DFT results

Within DFT-PBEsol, Pb$_{3}$SnTe$_{4}$ (Pm-3m, No. 221) is found to have a unit-cell volume of 261.6 Å³, a number of atoms in the cell of 8 and a volume per atom of 32.70 Å³.
Hf$_{4}$Si$_{4}$TeS$_{3}$ (I4mm, No. 107) was studied in DFT-PBEsol, where its volume of the conventional unit cell (24 atoms) equals 427.9 Å³.
Within HSE12s, AlPt$_{2}$La (R-3m, No. 166) is found to have a unit cell volume (hexagonal axes, 12 atoms) of 249.8 Å³.
Within DFT (r2SCAN), SrGa$_{2}$O$_{4}$ (strontium gallate) (P2$_{1}$, No. 4) is found to have a cell volume (28 atoms) of 404.9 Å³.
Within PBEsol+D3, LiSb$_{3}$O$_{4}$I$_{2}$ (Amm2, No. 38) is found to have a unit cell volume of 375.2 Å³, a number of atoms in the cell of 20 and a volume per atom of 18.76 Å³.
hafnium tungsten molybdenum nitride (Hf₂WMoN₄) (C2/m, No. 12) was studied in DFT-PBEsol, where its volume of the unit cell equals 171.0 Å³ and its number of atoms in the cell equals 16.
Li$_{2}$CaSiO$_{4}$ (lithium calcium orthosilicate) (I-42m, No. 121) was studied in r2SCAN+rVV10, where its unit cell volume (16 atoms) equals 161.6 Å³.
Rh$_{2}$CaSi$_{2}$ (I4/mmm, No. 139) was studied in DFT (r2SCAN), where its volume of the unit cell (Z = 2) equals 166.0 Å³.